At the LDA level, Ti2ZrO (space group Cmmm, orthorhombic) shows an average volume per atom of 14 Å^3/atom. According to r2SCAN, Ga5Zn5Ag2 (space group C2/m, monoclinic) has an ε″ (interband, 0.5 eV) of 204, an ε″ (interband, 0.75 eV) of 117, an ε″ (interband, 1 eV) of 83, an ε″ (interband, 1.25 eV) of 65, an ε″ (interband, 1.5 eV) of 52 and an ε″ (interband, 2 eV) of 29. At the r2SCAN level, Zr2Y2N3 (space group C2/m, monoclinic) (remark: metallic, and in good metals electrons carry most of the heat) shows a Pugh ratio (K/G) of 1.50, a longitudinal sound velocity vL of 6.97 km s⁻¹, a transverse sound velocity of 4.15 km s⁻¹, a Debye velocity of 4.59 km s⁻¹, a characteristic Debye temperature Θ of 548 K and a κL,min of 1.4 W/(m·K). At the r2SCAN level, Na2K2GeO4 (space group C2/m, monoclinic) (remark: without LO-TO splitting) shows a highest phonon wavenumber at q = 0 (without LO–TO splitting) of 551 cm-1.